Task: estimate the HSE06+D3 result for monoclinic BONH$_2$ [P2$_1$/c, no. 14].
Answer: unit cell volume 167.0 Å³ and number of atoms in the cell 20

Q: What does r2SCAN meta-GGA give for monoclinic Na$_4$B$_5$C$_5$ [C2/m, no. 12]?
A: The volume of the unit cell (Z = 4) is 569.0 Å³.

Q: What does GGA-PBEsol give for cubic Ag$_3$Pt [Pm$\bar{3}$m, no. 221]?
A: The volume of the unit cell (Z = 1) is 64.48 Å³.

Q: What does GGA-PBE give for Rh2CrGe [Fm-3m]?
A: The volume of the conventional unit cell is 224.5 Å³ and the number of formula units Z is 4.

Task: estimate the optB86b-vdW result for AsTeSe [Pm].
Answer: volume of the unit cell (Z = 2) 176.5 Å³

Task: estimate the DFT-LDA result for cubic VLi$_3$Se$_4$ [P$\bar{4}$3m, no. 215].
Answer: cell volume (8 atoms) 213.7 Å³

Q: What does DFT-LDA give for monoclinic Sn$_2$GeSi$_5$ [Pm, no. 6]?
A: The volume of the unit cell (8 atoms) is 185.6 Å³ and the volume per atom is 23.20 Å³.

Q: What does r2SCAN meta-GGA give for Heusler SnFeRu$_2$?
A: The cell volume V (16 atoms) is 236.5 Å³.